Calculated properties

Task: estimate the SevenNet-l3i5 (machine-learned potential) result for ZrCo3 in Pm-3m.
Answer: G_VRH 42.52 GPa, isotropic Young's modulus in the Voigt–Reuss–Hill (VRH) scheme 118.2 GPa, stiffness matrix element C11 215.6 GPa, stiffness matrix element C12 162.0 GPa, stiffness matrix element C44 57.93 GPa and Poisson's ratio from the Hill-averaged bulk and shear moduli 0.390

Task: estimate the r2SCAN shifted to the HSE06 gap + SOC result for PbHSe in P21/c.
Answer: refractive index extrapolated to infinite wavelength 3.31, electronic contribution to the dielectric constant 11.0, 589 nm refractive index 4.29, optical birefringence (λ → ∞) 1.209, 589 nm birefringence 2.444 and direct optical absorption onset E_onset at 1 μm⁻¹ 1.34 eV

Q: What does r2SCAN+rVV10 shifted to the HSE06 gap give for TlHIBr in R3m?
A: The direct optical absorption onset E_onset at 1 μm⁻¹ is 4.28 eV, the theoretical onset–gap separation (E_onset − E_gap) is 0.35 eV, the direct optical absorption onset E_onset at 10 μm⁻¹ is 4.38 eV, the direct contribution to the absorption coefficient at 589 nm is 0.00 per μm and the ideal solar conversion efficiency of a 0.5 micron thick PV cell without phonon-assisted absorption is 0.0 %.

Q: What does HSE06 + SOC give for Sr2Zn2O2TeS in P3m1?
A: The intrinsic σ/τ along the a axis at 900 K is 0.0020 ×10¹⁸ per Ω m s and the conductivity-to-relaxation-time ratio (undoped, c direction, 900 K) is 0.00024 ×10¹⁸ per Ω m s.

Q: What does r2SCAN+rVV10 give for BiInSn2Br8 in P-1?
A: The mean Bader atomic volume of bismuth is 22.3 Å^3, the mean Bader atomic volume of indium is 31.7 Å^3, the mean Bader atomic volume of tin is 25.5 Å^3 and the mean Bader atomic volume of bromine is 39.2 Å^3.

Q: What does hybrid DFT (HSE06) give for Sr3MgCo2O6 in C2 (remark: not the ground state)?
A: The highest spin moment of any atom is 2.535 Bohr magnetons and the energy of mixing ΔE_mix (reference states: SrMgO2 and SrCoO2, both in space group P3121) is -4.024 meV atom⁻¹.

Task: estimate the r2SCAN+rVV10 result for the Mo2C(101)/MgF2(100) interface (remark: this method failed a lab check: work of separation).
Answer: work of separation (WoS) 0.810 J/m2

Task: estimate the DFT (r2SCAN) result for V5Mo4Mn in P4/mmm.
Answer: magnetisation μ0M 0.031 T and spin polarization of the density of states at the Fermi level 5 %

Task: estimate the r2SCAN shifted to the HSE06 gap result for BiCuW2O8 in P-1.
Answer: theoretical onset–gap separation (E_onset − E_gap) 0.20 eV, direct optical absorption onset E_onset at 10 μm⁻¹ 2.77 eV, direct contribution to the absorption coefficient at 589 nm 0.00 per μm and ideal solar conversion efficiency of a 0.5 micron thick PV cell without phonon-assisted absorption 10.9 %

Task: estimate the HSE06 + SOC result for ZnS0.4375Te0.5625/AlAs0.625Sb0.375 on AlAs0.625Sb0.375(110) (remark: this method failed a lab check: barrier for electrons).
Answer: conduction band offset ΔEc (positive if lower in ZnS0.4375Te0.5625) 0.134 eV

Q: What does DFT (r2SCAN) give for Y4Ni4Al in C2/m?
A: The C_abs/V of a small sphere in water (400–700 nm) is 19 μm²/μm³ and the C_abs/V of a small sphere in water (700–1350 nm) is 5.8 μm²/μm³.

Q: What does LAK give for AlAsSiS in P3m1 (ε_biax = +1% in the (0001) plane, all other strains zero)?
A: The mh* (harmonic average over directions) is 0.581 m₀ and the median photon energy of the optical transitions is 5.486 eV.